First-principles data

DFT-HSE06 gives the Si_N defect in wurtzite BN a (0/1−) defect level above the top of the valence band of 2.78 eV and a (0/1−) defect level below the bottom of the conduction band of 3.75 eV.
r²SCAN with its own U and V predicts that the sodium titanium oxide Na2Ti3O7 (space group P2_1/m) (on the r2SCAN structure) has a calculated band gap of 5.07 eV. As measured, it has an optical gap of 3.7 eV (pristine, undoped, UV-vis diffuse reflectance).
DFT-r2SCAN predicts that monoclinic Li2SO4 has a formation energy per atom of -2.04 eV atom⁻¹. Experimentally, it has a formation enthalpy of -1434.4 kJ/mol (298 K).
DFT-r2SCAN gives ruthenium-99 Mössbauer spectra of W-Mo-Ru compound WMo2Ru5 (space group Fmm2) a mean IS (vs. metallic Ru) of 0.05 mm/s.
DFT-HSE06 gives C12HNF10 (space group C2) a calculated band gap of 3.85 eV.
DFT-r2SCAN gives the Pd-Ag-Sn compound Pd12AgSn3 (space group P4/mmm) a Drude plasma frequency of 2.94 eV, a root-mean-square Fermi velocity of 2.69 ×10⁵ m/s, an electrical resistivity times electron MFP of 17.6 ×10⁻¹⁶ Ω m², an ωp,min of 2.63 eV, an ωp,max of 3.08 eV and a product of bulk resistivity and mean free path (ρ0λ) along the optimal axis of 16.8 ×10⁻¹⁶ Ω m².
DFT-r2SCAN gives FeAt3O9 (space group P6_3) a number of 3d electrons per iron atom in filled states of 5.7, an occupied Fe 3d band centre relative to the VBM of -4.25 eV, a number of 6p electrons per astatine atom in filled states of 2.0, an occupied At 6p band centre relative to the VBM of -5.62 eV, a number of 2p electrons per oxygen atom in filled states of 4.9 and an occupied O 2p band centre relative to the VBM of -2.94 eV.
r²SCAN+rVV10 with HSE06 band edges predicts that Fm-3m Mg2Sn(111) on P21/c As2Se3(010) has a VBM of Mg2Sn relative to As2Se3 of 1.56 eV and a CBM of Mg2Sn relative to As2Se3 of -0.368 eV.
DFT-r2SCAN predicts that the La-Mn-Pt compound LaMnPt2 (space group R-3m) has an unscreened free-carrier plasma energy ħω_p of 3.43 eV, a lowest plasmon energy of 10.03 eV, a solar-weighted absorptance of an optically thick sample of 44 %, a visible light transmission (VLT) through a 10 nm film of 26 % and an absorptive part ε2 of the interband dielectric function averaged from 800 to 2500 nm of 37.
DFT-r2SCAN predicts that C15 HfNi2 (space group Fd-3m) has a CIE 1976 lightness of 85, a CIE a* of 0.00, a b* of 10 and a C* (CIELAB color) of 10.
r²SCAN+rVV10 with HSE06 band edges gives the hexagonal WS2(0001)/tetragonal SnO2(101) heterojunction a VBM of WS2 relative to SnO2 of 2.50 eV and a CBM of WS2 relative to SnO2 of 1.15 eV.
DFT-PBEsol gives a slab cut parallel to the (001) plane of Co-Ni compound Co2Ni (about 10 Å thick ({100} on the underlying cubic axes), with Rh for the outermost Co) a largest atomic spin magnetic moment of 1.794 Bohr magnetons.